Calculations on rhombohedral InNaO₆Zr₂ (R3̄, rhombohedral) with r²SCAN+rVV10 yield a density ρ of 4.74 g/cm³, an energy above the lowest-energy combination of other phases of 195 meV/atom and an E_coh of 6.14 eV atom⁻¹. With DFT-PBE, we obtain for cubic AgAlSc₂ (Fm3̄m, cubic) a density ρ of 4.62 g/cm³, an energy above the lowest-energy combination of other phases of 6 meV/atom, an E_coh of 3.91 eV atom⁻¹ and a total density of states (TDOS) at E_F of 0.74 per eV per atom. With DFT-r2SCAN, we obtain for cubic CsF₃In (Fm3̄m, cubic) a density ρ of 4.88 g/cm³ and an E_coh of 3.87 eV atom⁻¹. With DFT-r2SCAN, we obtain for triclinic O₆Os₂Ra (P1̄, triclinic) a density ρ of 10.01 g/cm³, an energy above the lowest-energy combination of other phases of -36 meV/atom and an E_coh of 5.52 eV atom⁻¹. Calculations on rhombohedral BaCeCl₆ (R3̄, rhombohedral) with DFT-r2SCAN yield a density ρ of 3.02 g/cm³, an energy above the lowest-energy combination of other phases of 31 meV/atom and an E_coh of 4.19 eV atom⁻¹. With r²SCAN+rVV10, we obtain for tetragonal BaCrP (P4/nmm, tetragonal) a density ρ of 4.37 g/cm³, an energy above the lowest-energy combination of other phases of 72 meV/atom, an E_coh of 3.98 eV atom⁻¹ and a total density of states (TDOS) at E_F of 0.50 per eV per atom. Calculations on tetragonal FeNa₃O₂ (P4₂/mnm, tetragonal) with DFT-r2SCAN yield a density ρ of 2.71 g/cm³, an energy above the lowest-energy combination of other phases of 78 meV/atom and an E_coh of 3.51 eV atom⁻¹. With DFT-PBE, we obtain for monoclinic GeO₅Pb₃ (P2₁, monoclinic) a density ρ of 7.76 g/cm³ and an E_coh of 4.45 eV atom⁻¹.